Computed values

## La8CoMn7O24 (Pm-3m)
r²SCAN+U results
lanthanum 5d density of states at the Fermi energy per eV per lanthanum atom: 0.002
lanthanum 4f density of states at the Fermi energy per eV per lanthanum atom: 0.002
cobalt 3d density of states at the Fermi energy per eV per cobalt atom: 0.15
manganese 3d density of states at the Fermi energy per eV per manganese atom: 0.22
oxygen 2p density of states at the Fermi energy per eV per oxygen atom: 0.049

## CuHfSc (I4mm, No. 107), neutral interstitial hafnium (Hf_i), 27-atom cell
r²SCAN+D3(BJ) results
density of electronic states g(E) within roughly 0.4 eV on either side of the Fermi level: 0.930 states/eV per atom